First-principles data

We ran r²SCAN on B2CN [Pmma] and found that its Fermi velocity (RMS average) is 10.43 10⁵ m/s, its ωp,a is 7.22 eV, its plasma frequency along the b axis is 6.63 eV and its plasma frequency for light polarized along c is 1.14 eV.